Computed values

When orthorhombic La$_{2}$AlSi$_{2}$ (space group Immm) is calculated with MS0 (remark: doubtful: it includes the strain energy of another functional's geometry), the formation energy per atom is -0.59 eV/atom.